DFT results

V₃Mo₂Ru intermetallic in P4/mmm by MS0 -> volume of the conventional unit cell (6 atoms) 83.92 Å³
TaPd8 in I4/mmm by HSE -> volume of the conventional unit cell (Z = 2) 270.3 Å³
CaCdVO₃Te in P1 by r²SCAN -> volume of the conventional unit cell (28 atoms) 511.6 Å³
indium aluminum phosphide In₅AlP₆ in Pm by r²SCAN -> volume of the conventional unit cell (Z = 1) 297.1 Å³, volume per atom 24.76 Å³
InGaSeS₂ in Cc by HSE -> volume of the conventional unit cell (20 atoms) 514.4 Å³
lutetium aluminum fluoride LuAlF₆ in R-3 by r²SCAN -> volume of the conventional unit cell (hexagonal axes, Z = 3) 340.1 Å³
α-WO₃ in P4/nmm by PET-OMat-S (machine-learned potential) (remark: doubtful: this method may have relaxed the cell to another structure than the given one) -> volume of the conventional unit cell 114.8 Å³, number of atoms in the cell 8
zirconium nickel arsenide Zr₂Ni₂As₃ in C2/m by r²SCAN -> volume of the conventional unit cell 467.6 Å³, number of formula units Z 4